Compound & Symmetry & Theory & Result \\
\hline
Al9Cu2Sr & P6/mmm & WC & conventional cell volume (12 atoms) 217.8 Å³ \\
CaCo2SiPb & I4mm & r²SCAN+rVV10 & conventional cell volume 176.2 Å³; number of formula units Z 2 \\
ZrFeCl6 & C2/c & r²SCAN+U+rVV10 & conventional cell volume (Z = 4) 801.6 Å³ \\
ZrSn3O8 & P2 & rigid-ion Morse (force field) & conventional cell volume 144.6 Å³; number of formula units Z 1; volume per atom 12.05 Å³ \\